SrAuGe2 [Cmcm] / DFT-r2SCAN / elastic stiffness constant C44: 29.0 GPa / elastic stiffness constant C55: 32.2 GPa / elastic stiffness constant C66: 22.2 GPa
Zr-Cu-Ag compound ZrCu4Ag [F-43m, cubic] / DFT-PBEsol / V/N: 14 A^3/atom
Ti-Zn compound Ti3Zn [I4/mmm, tetragonal] / DFT-PBEsol (remark: without LO-TO splitting) / highest-frequency Γ mode without LO–TO splitting: 278 cm-1
lanthanum molybdenum oxide La3MoO7 [Pmn2_1, orthorhombic] / r2SCAN+U / mass per unit volume: 6.33 g/cm^3 / decomposition energy ΔEd (compound minus competing phases): 6 meV atom⁻¹
Ca2Pt4Si3As [P-4m2] / DFT-r2SCAN / absolute value of the nuclear quadrupole coupling constant of arsenic: 71.7 MHz / max. NQR freq. (As): 35.9 MHz
C7H2NBr3 [P2_1/m, monoclinic] / r2SCAN+rVV10 / electron effective mass at 25° from [101]: 1.2 m₀ / electron effective mass at 6° from [10−1]: 4.1 m₀ / b-axis electron effective mass: 11 m₀
Sr-Ca-Ga compound Sr2CaGa [P4/mmm, tetragonal] / DFT-r2SCAN / G: 14.3 GPa / Young's modulus (Y): 34.8 GPa / Poisson ratio (ν): 0.22 / mass per unit volume: 3.05 g/cm^3 / bulk modulus B: 20.3 GPa / universal elastic anisotropy index: 0.50
barium titanium molybdenum oxide Ba2TiMoO6 [I4/mmm, tetragonal], Cl substituting for O (Cl_O), 1 out of 18 / SCAN+rVV10 / electronic DOS in a window of about ±0.4 eV centered on the Fermi energy: 0.394 states/eV per atom
Sc-Mg compound Sc2Mg3 [R-3m, rhombohedral] / DFT-r2SCAN / V/N: 24 A^3/atom
rubidium thallium beryllium fluoride RbTlBeF4 [P2_1/m, monoclinic] / r2SCAN+SOC / VB spin splitting: 0.00 meV / valence-band spin-splitting constant: 0.00 eV Å / conduction-band spin splitting: 0.00 meV / conduction-band spin-splitting coefficient α: 0.00 eV Å
P-3m1 SnSe2(0001) on Imma Ca3GeO(110) / r2SCAN+rVV10 / work of separation W_sep: 1.51 J m-2 / shortest film–substrate distance: 2.40 Å / interfacial dipole: 1.78 eV
YCu4Al [Cmmm] / DFT-r2SCAN / Drude plasma frequency in the a direction: 5.3 eV / Drude plasma frequency along b: 6.3 eV / plasma energy along the c axis: 6.5 eV
GeS3Sn [P2_1/c, monoclinic] / r2SCAN+rVV10 / elastic stiffness constant C11: 24.5 GPa / elastic stiffness constant C12: 5.9 GPa / elastic stiffness constant C13: 14.6 GPa / elastic stiffness constant C22: 23.4 GPa / elastic stiffness constant C23: 22.9 GPa / elastic stiffness constant C33: 78.3 GPa
Ag2CdSe4Si [I-42m, tetragonal], Al substituting for Si (Al_Si), in the growth regime where the defect forms most readily / r2SCAN+rVV10 with HSE06 band edges (remark: further charges may be stable) / formation energy ΔEf with the Fermi level at the center of the bandgap: 0.19 eV
cesium silver hafnium chloride CsAgHfCl6 [P-31c, trigonal] / r2SCAN+rVV10 shifted to the HSE06 gap / direct absorption onset at α = 1 μm⁻¹: 4.44 eV / calculated optical absorption onset relative to Eg: 0.01 eV / direct absorption onset at α = 10 μm⁻¹: 4.54 eV / optical absorption coefficient for vertical transitions at a wavelength of 589 nm: 0.00 per μm / ideal PCE at 0.5 μm absorber thickness (direct transitions only): 0.0 %
ordered Sc3SbTe0.5Se1.5 [C2/m, monoclinic] / DFT-r2SCAN / unscreened Drude plasma energy: 3.09 eV / minimum unscreened plasma energy over polarizations: 2.62 eV / ħω of the lowest plasmon: 17.22 eV / percentage of solar radiation absorbed by an opaque slab: 56 % / light transmittance τv of a 10 nm layer: 49 % / hyperbolic window width: 0.00 eV